isotropic Eliashberg theory in PBEsol gives NiPd6Se4 [P21212] a superconducting Tc within the isotropic approximation to Eliashberg theory of 0.2 K.